film of Fm3̄m CdF₂(111) on I4̄2d AgAlS₂(110) | r2SCAN+rVV10 | interface separation energy: 0.874 J m-2 | closest atomic contact across the interface: 1.71 Å | interface dipole: -0.597 eV
Pnma Sb2S3(100) on I4/mmm Ba2PbO4(110) | r2SCAN+rVV10 | interface separation energy: 0.586 J m-2 | closest atomic contact across the interface: 1.59 Å | interface dipole: 0.383 eV